crystal & space group & case & method & remark & result \\
\hline
Al$_{3}$AsTe$_{3}$ & Cm, #8 & free holes & HSE06+SOC & - & Seebeck coefficient at 600 K (doping 1e+18 per cm³) 623 μV/K; Seebeck coefficient at 600 K (doping 1e+19 per cm³) 425 μV/K; Seebeck coefficient at 600 K (doping 1e+20 per cm³) 230 μV/K; Seebeck coefficient at 600 K (doping 1e+21 per cm³) 55 μV/K \\
Bi$_{2}$SeS$_{2}$ & R-3m, #166 & free holes & r²SCAN+SOC & The undoped crystal's own electrons and holes change the coefficient by 10 μV/K or more up to 10¹⁹ per cm³ at 600 K and up to 10²⁰ at 900 K, and the second set's often at heavier doping and lower temperature too. Those values, of which some even have their sign reversed, hang on the gap, and on giving electrons and holes the same relaxation time. r2SCAN usually makes a gap too narrow. HSE06 gives these bands a gap of 0.62 eV & Seebeck coefficient at 600 K (doping 1e+19 per cm³) 483 μV/K; Seebeck coefficient at 600 K (doping 1e+20 per cm³) 320 μV/K; Seebeck coefficient at 600 K (doping 1e+21 per cm³) 144 μV/K \\